{"formula": "Rb2ZnCrS4", "sg": "Fddd", "xc": "r2SCAN+rVV10", "conduction-band density-of-states effective mass [mₑ]": 7.2, "NC (300 K) [cm⁻³]": 4.8e+20, "separation between the lowest conduction band and the next one of the same spin [eV]": 0.00, "hole effective mass [mₑ]": 9.8, "hole density-of-states effective mass [mₑ]": 8.4, "valence-band effective DOS at 300 K [cm⁻³]": 6.1e+20}